crystal, symmetry, theory, remark, result
ScSbO3, R-3, optB86b-vdW, -, net moment 0.00 μB per formula unit
SrY2NiO5, Cmcm, r2SCAN+U, the magnetic order is undecided, net moment 0.00 μB per formula unit
LaY3Hf2Ta2N10, P1, r2SCAN meta-GGA, -, total spin moment 0.00 μB/formula unit
ErMn2Ge2, I4/mmm, r2SCAN meta-GGA, 4f moments left out, total spin moment per formula unit 0.00 μB
NaBa3Nd8Pd4O20, I4, r2SCAN meta-GGA, 4f moments left out; the magnetic order is undecided, net magnetic moment per formula unit 0.99 μB
InZr3N2, P63/mmc, r2SCAN meta-GGA, -, net magnetic moment 0.00 μB per formula unit
lead sulfide (PbS), P-6m2, rev-vdW-DF2, -, net moment per formula unit 0.00 μB
FePd2Al3, P-3m1, r2SCAN meta-GGA, -, net magnetic moment 0.00 μB/formula unit
Y3Ir2PdSn3, P-62m, r2SCAN meta-GGA, -, net moment 0.00 μB/formula unit
NbIn4S2, P3m1, r2SCAN meta-GGA, -, magnetic moment per formula unit 0.00 μB
V2Ni8B, Immm, r2SCAN meta-GGA, -, magnetic moment per formula unit 0.36 μB
Li2MgB4, R-3m, rev-vdW-DF2, -, net magnetic moment per formula unit 0.00 μB
Co3Fe, Pm-3m, r2SCAN meta-GGA, -, net moment per formula unit 8.13 μB
Ba2OTe, P4/nmm, r2SCAN+rVV10, -, total spin moment per formula unit 0.00 μB
Cs2ZrI6, Fm-3m, GGA-PBE, -, total magnetic moment per formula unit 0.00 μB
Mg2FeIr5B2, P4/mbm, r2SCAN meta-GGA, -, total spin moment 0.00 μB per formula unit